Calculated properties

Li2MgHf2N4 in R-3m by r²SCAN -> cell volume V (hexagonal axes, Z = 3) 282.1 Å³
RbLaHf2O6 in P4/mmm by RPBE -> unit cell volume (Z = 1) 145.6 Å³
Mn$_2$Ag$_2$NiO$_6$ in R3 by r²SCAN -> unit-cell volume (hexagonal axes, 33 atoms) 376.0 Å³, volume per atom 11.39 Å³
Sc4ZnS2 in Cmcm by r²SCAN -> unit cell volume (28 atoms) 548.0 Å³
MgCaGe in F$\bar{4}$3m by PET-OMAD-S (machine-learned potential) -> unit cell volume 303.1 Å³, number of atoms in the cell 12
RhNiKCl$_6$ in P312 by PET-OMat-S (machine-learned potential) -> cell volume V 236.5 Å³, number of atoms in the cell 9
PbSnSSe in C2/m by LDA -> unit cell volume 400.1 Å³, number of formula units Z 4, volume per atom 25.01 Å³
ReMnNb$_{10}$ in I4/mmm by MACE-MPA-0 (machine-learned potential) -> volume of the unit cell (24 atoms) 416.3 Å³
Ga$_3$InSe$_4$Te$_4$ in P1 by GGA-PBEsol -> cell volume 326.9 Å³, number of formula units Z 1
Mn$_2$CaB$_6$ in Immm by r²SCAN -> unit cell volume (Z = 2) 165.8 Å³
Zr2CoGe in P21/m by SevenNet-0 (machine-learned potential) -> unit cell volume 144.6 Å³, number of formula units Z 2, volume per atom 18.07 Å³
InGa4AlN6 in Cm by GGA-PBEsol -> unit cell volume 284.2 Å³, number of formula units Z 2, volume per atom 11.84 Å³
Ti3Rh6FeCo2 in C2/m by GGA-PBEsol (remark: not the ground state) -> unit-cell volume (24 atoms) 311.6 Å³, volume per atom 12.98 Å³
AuK$_2$Rb$_2$Br$_2$Cl in P2/m by GGA-PBEsol -> conventional cell volume (8 atoms) 294.3 Å³
Ra2NiPuO6 in Fm-3m by r²SCAN+U -> unit cell volume (40 atoms) 594.0 Å³, volume per atom 14.85 Å³
CuNaCs$_2$Cl$_6$ in Fm$\bar{3}$m by r²SCAN -> cell volume 1093 Å³, number of atoms in the cell 40